With r²SCAN, we obtain for InGa₂NAs₂ (space group Cm) a density of 5.812 g/cm^3, an average nearest-neighbor distance ⟨dNN⟩ of 2.183 Å, a lattice parameter along the a axis of 12.77 Å, a lattice parameter b of 3.808 Å, a lattice parameter c of 5.373 Å and a lattice angle β of the conventional cell of 113.9 degrees.

With r²SCAN, we obtain for InSiO3 (space group P-31m) a density of 4.75 g/cm^3, a formation energy with respect to competing phases of 74 meV/atom and a cohesive energy (E_coh) of 5.49 eV/atom.

With r²SCAN, we obtain for Sc2SiBSe (space group P-6m2) a density of 4.35 g/cm^3, a formation energy with respect to competing phases of 85 meV/atom, a cohesive energy (E_coh) of 5.42 eV/atom and a density of states at the Fermi level of 0.30 per eV per atom.

With r²SCAN, we obtain for Ru₃Rh (space group P6₃/mmc) a density of 12.41 g/cm^3, a formation energy with respect to competing phases of 44 meV/atom, a cohesive energy (E_coh) of 6.05 eV/atom and a density of states at the Fermi level of 0.84 per eV per atom.

Calculations on amorphous Al73La16Ti11 oxide with r²SCAN+rVV10 (remark: a learned potential made the glass) yield a density of 3.99 g/cm^3.

With r²SCAN, we obtain for Y₄HfC₉ (space group I4/mmm) a density of 5.60 g/cm^3, a formation energy with respect to competing phases of 159 meV/atom, a cohesive energy (E_coh) of 6.88 eV/atom and a density of states at the Fermi level of 0.26 per eV per atom.

Calculations on FePO4 (space group P6422) with r²SCAN+U yield a density of 2.60 g/cm^3. Experiment gives FePO4 (α, P3121) a density of 3.05 g/cm³.

Calculations on Lu2(CN2)3 (space group R-3c) with r²SCAN yield a density of 4.67 g/cm^3, a formation energy with respect to competing phases of -158 meV/atom and a cohesive energy (E_coh) of 6.39 eV/atom.